At the r²SCAN+rVV10 level, triclinic NbBr<sub>5</sub> [P-1, triclinic] shows a phonon entropy at 50 K of 55.8 J/(mol K), a phonon entropy at 100 K of 120.6 J/(mol K), a phonon entropy at 200 K of 207.6 J/(mol K), a phonon entropy at 298 K of 264.0 J/(mol K), a phonon entropy at 600 K of 366.0 J/(mol K) and a phonon entropy at 1000 K of 442.2 J/(mol K). As measured, NbBr5 (phase not stated) has a standard entropy of 258.8 J/(mol K) (298 K).
At the r2SCAN level, tetragonal NaPdH<sub>2</sub> [P4/mmm, tetragonal] shows an energy above hull (E<sub>hull</sub>) of 0.0 meV/atom, an E<sub>coh</sub> of 2.77 eV per atom, a total density of states (TDOS) at E<sub>F</sub> of 0.13 per eV per atom, a bare linear specific-heat coefficient γ<sub>b</sub> of 1.20 mJ/(mol K²) and a mass density of 5.06 g/cm³.